Computed values

## cubic VFeIrGa (space group F-43m)
r²SCAN + SOC results
Ir orbital moment for magnetization along the a axis: 0.005 μ_B

## tetragonal Ti2FeGa2 (space group I41/amd)
r²SCAN + SOC results
Ti orbital moment for magnetization along the c axis: -0.005 μ_B

## tetragonal Hf3Mn2Rh (space group P4/mmm)
r²SCAN + SOC results
Mn orbital moment for magnetization along the c axis: 0.023 μ_B

## tetragonal CrRuIr6 (space group P4/mmm)
r²SCAN + SOC results
Cr orbital moment for magnetization along the c axis: 0.077 μ_B
Ru orbital moment for magnetization along the c axis: -0.003 μ_B
Cr orbital moment for magnetization along the a axis: 0.060 μ_B
Ru orbital moment for magnetization along the a axis: 0.024 μ_B

## cubic MgCoNiAl (space group F-43m)
r²SCAN + SOC results
Co orbital moment for magnetization along the c axis: 0.040 μ_B

## tetragonal Hf2CoIr (space group P4/mmm)
r²SCAN + SOC results
Hf orbital moment for magnetization along the c axis: -0.003 μ_B
Co orbital moment for magnetization along the c axis: 0.075 μ_B
Hf orbital moment for magnetization along the a axis: 0.000 μ_B
Co orbital moment for magnetization along the a axis: 0.077 μ_B

## hexagonal Ti6CoBi2 (space group P-62m)
r²SCAN + SOC results
orbital magnetic moment of cobalt with spins along the b axis: 0.019 μ_B

## orthorhombic FeCo6Ni (space group Amm2)
r²SCAN + SOC results
Ni orbital moment for magnetization along the c axis: 0.043 μ_B
Ni orbital moment for magnetization along the a axis: 0.039 μ_B

## tetragonal BaSrMnCu2As2O2 (space group I4mm)
r²SCAN + SOC results
Cu orbital moment for magnetization along the c axis: 0.006 μ_B
Cu orbital moment for magnetization along the a axis: 0.002 μ_B

## monoclinic WCoNi4 (space group C2/m)
r²SCAN + SOC results
μ_orb of Co (spins ∥ [1 0 −0.72]): 0.088 μ_B
orbital magnetic moment of cobalt with spins along the b axis: 0.083 μ_B

## η-carbide Mo3Mn3C
r²SCAN + SOC results
Mo orbital moment for magnetization along the a axis: -0.003 μ_B

## tetragonal YCo9Al2 (space group P4/mbm)
r²SCAN + SOC results
Al orbital moment for magnetization along the c axis: -0.001 μ_B
Y orbital moment for magnetization along the a axis: -0.010 μ_B
Al orbital moment for magnetization along the a axis: -0.002 μ_B

## orthorhombic CrNiAs (space group Pnma)
r²SCAN + SOC results
orbital magnetic moment of nickel with spins along the b axis: 0.010 μ_B
Ni orbital moment for magnetization along the a axis: 0.010 μ_B
As orbital moment for magnetization along the a axis: 0.002 μ_B

## orthorhombic Mg3Cr2O8 (space group C2221)
r²SCAN + SOC results
Cr orbital moment for magnetization along the c axis: -0.013 μ_B
orbital magnetic moment of chromium with spins along the b axis: -0.016 μ_B

## monoclinic Ni2Pd5Au5 (space group C2/m)
r²SCAN + SOC results
orbital magnetic moment of nickel with spins along the b axis: 0.075 μ_B

## orthorhombic Na4LiVCl8 (space group Cmmm)
r²SCAN + SOC results
V orbital moment for magnetization along the a axis: -0.037 μ_B
V orbital moment for magnetization along the c axis: -0.038 μ_B

## tetragonal FeNiGa2 (space group P4/mmm)
r²SCAN + SOC results
Ni orbital moment for magnetization along the c axis: 0.014 μ_B
Ni orbital moment for magnetization along the a axis: 0.010 μ_B

## tetragonal Sc2FePt3Si4 (space group P-4m2)
r²SCAN + SOC results
Sc orbital moment for magnetization along the a axis: -0.002 μ_B
Fe orbital moment for magnetization along the a axis: 0.081 μ_B
orbital magnetic moment of iron with spins along the b axis: 0.072 μ_B

## orthorhombic CuCrVS4 (space group Imma)
r²SCAN + SOC results
Cu orbital moment for magnetization along the c axis: 0.015 μ_B
V orbital moment for magnetization along the c axis: -0.024 μ_B
orbital magnetic moment of copper with spins along the b axis: 0.014 μ_B
orbital magnetic moment of vanadium with spins along the b axis: -0.027 μ_B

## VAlAsO (space group P4/nmm)
r²SCAN + SOC results
V orbital moment for magnetization along the c axis: -0.011 μ_B
V orbital moment for magnetization along the a axis: -0.010 μ_B

## Mo2CoNi (space group Pmm2)
r²SCAN + SOC results
Co orbital moment for magnetization along the a axis: 0.054 μ_B
Ni orbital moment for magnetization along the a axis: 0.009 μ_B
orbital magnetic moment of cobalt with spins along the b axis: 0.058 μ_B
orbital magnetic moment of nickel with spins along the b axis: 0.004 μ_B

## tetragonal NiRh4Cu (space group P4/mmm)
r²SCAN + SOC results
Ni orbital moment for magnetization along the c axis: 0.075 μ_B
Cu orbital moment for magnetization along the c axis: 0.003 μ_B

## Sc2TaMn5B2 (space group P4/mbm)
r²SCAN + SOC results
Ta orbital moment for magnetization along the c axis: -0.049 μ_B
Ta orbital moment for magnetization along the a axis: -0.055 μ_B

## Cu3CrS4 (space group P-43m)
r²SCAN + SOC results
Cu orbital moment for magnetization along the a axis: 0.008 μ_B
Cr orbital moment for magnetization along the a axis: -0.021 μ_B

## Ti2VIn (space group P4/mmm)
r²SCAN + SOC results
Ti orbital moment for magnetization along the c axis: -0.005 μ_B
V orbital moment for magnetization along the c axis: -0.016 μ_B
V orbital moment for magnetization along the a axis: -0.019 μ_B

## orthorhombic LaCrSi (space group Pnma)
r²SCAN + SOC results
orbital magnetic moment of chromium with spins along the b axis: -0.030 μ_B
Cr orbital moment for magnetization along the a axis: -0.027 μ_B

## AgMnOTe (space group P4/nmm)
r²SCAN + SOC results
Te orbital moment for magnetization along the c axis: 0.000 μ_B

## VPt12In3 (space group P4/mmm)
r²SCAN + SOC results
V orbital moment for magnetization along the c axis: 0.072 μ_B
V orbital moment for magnetization along the a axis: 0.056 μ_B

## hexagonal CrFeCo6 (space group P-6m2)
r²SCAN + SOC results
Cr orbital moment for magnetization along the a axis: -0.008 μ_B